With PET-OMat-S (machine-learned potential), we obtain for V2Pb3SrO8 (Amm2, No. 38) a cell volume (Z = 2) of 399.7 Å³ and a volume per atom of 14.27 Å³.